First-principles data

compound	symmetry	system	method	remark	surface semilocal electron affinity [eV]	surface semilocal ionisation energy [eV]
thallium yttrium selenide TlYSe₂	#140	(110) surface plane	r²SCAN+rVV10	the crystal distorts in a learned potential	3.75	4.71
LuTiO₃Br	#12	(001) surface plane	r2SCAN	-	4.55	7.71
bismuth scandium oxide BiScO₄	#2	(203) surface plane	r²SCAN+rVV10	-	5.43	6.85
bismuth niobium oxide BiNb₃O₉	#11	(101̄) surface plane	r2SCAN	about 0.7 eV more on a face of like energy; the crystal distorts in a learned potential	3.91	6.53
BeSnAsP	#9	(010) surface plane	r²SCAN+rVV10	-	4.19	5.16